* In2S [Cmcm]: DFT (PBEsol) conventional cell volume (12 atoms) 286.8 Å³
* Tl5P3O10 [C2]: r²SCAN+rVV10 conventional cell volume (Z = 2) 644.8 Å³
* yttrium aluminum scandium nitride YAlSc4N6 [Cm, no. 8]: DFT-LDA conventional cell volume (Z = 2) 263.0 Å³, volume per atom 10.96 Å³
* CsTaTe3 [Ima2]: r2SCAN meta-GGA conventional cell volume (20 atoms) 780.0 Å³
* wurtzite zinc selenide [P6_3mc, no. 186]: r2SCAN meta-GGA conventional cell volume (4 atoms) 91.04 Å³, volume per atom 22.76 Å³
* tin zinc selenide SnZnSe2 [P6_3mc, no. 186]: vdW-DF2 conventional cell volume (Z = 2) 257.2 Å³, volume per atom 32.15 Å³
* manganese(III) hydroxide [P1, no. 1]: r²SCAN+rVV10 conventional cell volume 103.3 Å³, number of formula units Z 2, volume per atom 7.380 Å³
* NbCoCuAl intermetallic [F-43m, no. 216]: DFT (PBEsol) conventional cell volume (16 atoms) 210.3 Å³
* ThNH [R-3m]: r²SCAN+rVV10 conventional cell volume (hexagonal axes) 271.8 Å³, number of atoms in the cell 18
* Sn4Ge3Si3 [Imm2, no. 44]: PET-OMat-S (machine-learned potential) conventional cell volume (20 atoms) 548.2 Å³
* sodium manganese chromium sulfide Na3MnCrS5 [C2/m, no. 12]: DFT (PBE) conventional cell volume 745.2 Å³, number of formula units Z 4, volume per atom 18.63 Å³
* Co2Ni5Cu intermetallic [Immm, no. 71]: r2SCAN meta-GGA conventional cell volume 173.3 Å³, number of atoms in the cell 16
* reidite (zirconium silicate) [I4_1/a, no. 88]: r2SCAN meta-GGA conventional cell volume (24 atoms) 236.6 Å³
* 4H-Ag [P63/mmc]: r2SCAN meta-GGA conventional cell volume 69.35 Å³, number of atoms in the cell 4
* LiBr3·2H2O [P1, no. 1]: r²SCAN+rVV10 conventional cell volume (10 atoms) 159.0 Å³
* HgCdZnSe3 [Imm2]: DFT (PBEsol) conventional cell volume 316.9 Å³, number of formula units Z 2, volume per atom 26.41 Å³
* lithium cadmium tin sulfide Li2CdSnS4 [I-42m, no. 121]: PBEsol+D3 conventional cell volume 346.8 Å³, number of formula units Z 2
* sodium aluminum sulfide NaAlS2 [I-42d, no. 122]: r2SCAN meta-GGA conventional cell volume 358.7 Å³, number of atoms in the cell 16
* Mg6SSe5 [P3m1]: PET-OMat-S (machine-learned potential) conventional cell volume (12 atoms) 315.3 Å³
* bismuth fluoride BiF4 [Cmce, no. 64]: r²SCAN+rVV10 conventional cell volume (20 atoms) 248.8 Å³, volume per atom 12.44 Å³
* scandium copper selenide ScCu3Se3 [R-3, no. 148]: vdW-DF-cx conventional cell volume (hexagonal axes, Z = 6) 774.1 Å³, volume per atom 18.43 Å³
* CoPdSb2 [P-3m1]: r2SCAN meta-GGA conventional cell volume (4 atoms) 74.12 Å³
* Ba3Mg3AsP2H3 [R3]: r2SCAN meta-GGA conventional cell volume (hexagonal axes, 36 atoms) 782.9 Å³
* ZnFeBTe4O12 [I212121]: r²SCAN+U conventional cell volume (76 atoms) 1170 Å³
* zirconium aluminum silicide Zr2AlSi2 [Immm, no. 71]: r2SCAN meta-GGA conventional cell volume (10 atoms) 171.7 Å³
* YCoGa2 intermetallic [Pnma, no. 62]: r2SCAN meta-GGA conventional cell volume 273.6 Å³, number of atoms in the cell 16
* WMo intermetallic [P4/mmm, no. 123]: EAM (force field) conventional cell volume 94.75 Å³, number of formula units Z 3
* indium gallium aluminum sulfide InGa2AlS6 [R3, no. 146]: DFT (PBE) conventional cell volume (hexagonal axes, 30 atoms) 583.5 Å³
* GeSiN2O [Cc, no. 9]: HSE06 hybrid DFT conventional cell volume 256.2 Å³, number of formula units Z 4, volume per atom 12.81 Å³
* PZT 50/50 [Amm2, no. 38]: MACE-MPA-0+D3(BJ) (machine-learned potential) conventional cell volume 277.4 Å³, number of atoms in the cell 20, volume per atom 13.87 Å³
* LaLuY2O6 [Pm]: DFT (PBEsol) conventional cell volume (10 atoms) 137.5 Å³
* Co2GaSn intermetallic [Fm-3m, no. 225]: r2SCAN meta-GGA conventional cell volume 214.2 Å³, number of formula units Z 4